Computed values

Crystal; Symmetry; Functional; Smallest vertical gap relative to the band gap E_g, both from DD-r2SCANH [eV]
AgPbBr3; R3c; DD-r2SCANH with spin-orbit coupling; 0.07
CsLiCd3O4; Cm; DD-r2SCANH with spin-orbit coupling; 0.00
BaCl2O4; C2; DD-r2SCANH with spin-orbit coupling; 0.00
Li2Sn2O5; C2/m; DD-r2SCANH with spin-orbit coupling; 0.00
AlLi3P2; Ibam; DD-r2SCANH; 0.00
B2LuO6Sc; P21/c; DD-r2SCANH with spin-orbit coupling; 0.00
GaMg2O6Ta; R3; DD-r2SCANH with spin-orbit coupling; 0.05
wurtzite ZnO; P63mc; DD-r2SCANH with spin-orbit coupling; 0.00
LiSe2Y; R-3m; DD-r2SCANH with spin-orbit coupling; 1.28
Cl2I2Ta; Immm; DD-r2SCANH with spin-orbit coupling; 0.00
Ca7Cl2Se6; P4/mmm; DD-r2SCANH with spin-orbit coupling; 0.00
F4Tl2Zn; I4/mmm; DD-r2SCANH with spin-orbit coupling; 0.02
Mg(SO3F)2·4H2O; C2/m; DD-r2SCANH; 0.08
H4I3In2N; Amm2; DD-r2SCANH with spin-orbit coupling; 0.16
Li3O4Ta; C2/m; DD-r2SCANH with spin-orbit coupling; 0.01
Cl2I2MgTl2; I4/mmm; DD-r2SCANH with spin-orbit coupling; 0.00